{"formula": "Ag₂ScAlO₄", "sg": "P3̄m1, no. 164", "case": "at 300 K", "xc": "r²SCAN", "median free path of the heat carriers [nm]": 32, "median heat-carrier speed [km/s]": 4.4, "median relaxation time of heat-carrying phonons [ps]": 8.5}
{"formula": "GeSbTe₃", "sg": "P2₁/m, no. 11", "case": "two-dimensional structure, 2 layers", "xc": "HSE", "work function [eV]": 5.05}
{"formula": "BaCo2(PO4)2", "sg": "R-3", "case": "at 600 K", "xc": "r2SCAN+U", "κ-weighted median phonon group velocity for transport along the least conductive direction [km/s]": 1.9, "median lifetime of heat-carrying phonons along the direction of lowest thermal conductivity [ps]": 4.8}
{"formula": "Cs₂Cu₂TiSe₄", "sg": "P4₂/mcm, no. 132", "xc": "r2SCAN+rVV10 and r2SCAN", "Fröhlich coupling constant α for electrons": 1.60, "polaron binding energy for electrons [meV]": 25, "electron polaron effective mass [mₑ]": 1.1, "Fröhlich coupling constant α for holes": 1.91, "Eb (hole polaron) [meV]": 30, "polaron-renormalised hole mass [mₑ]": 1.6}